Calculated properties

1. Ag2KSbS4 (I-42m): DFT (r2SCAN) net magnetic moment per formula unit 0.00 μB
2. NiCo4 (I4/m): BEEF-vdW net magnetic moment per formula unit 7.20 μB
3. PdMg (P4/mmm): DFT (r2SCAN) net magnetic moment per formula unit 0.00 μB
4. La3O7P (C2/m): DFT (r2SCAN) net magnetic moment per formula unit 0.00 μB